Simulation summary

At the HSE06 hybrid DFT level, monoclinic Y₅CuS₄ (C2/m) (remark: without scattering by electrons; metallic, and in good metals electrons carry most of the heat; the lattice part leaves out scattering by electrons, so may be too high) shows a κL along a at 300 K (HSE06, BTE) of 11.43 W/mK, a phononic thermal conductivity κph parallel to the crystallographic b axis at 300 K from the BTE at the HSE06 level of 12.92 W/mK, a κL along c at 300 K (HSE06, phonon BTE) of 11.59 W/mK, a direction-averaged LTC in the isotopically pure limit at 300 K (phonon BTE at the HSE06 level) of 11.83 W/mK and a HSE06 BTE lattice thermal conductivity κL in the best-conducting direction at 300 K of 12.92 W/mK.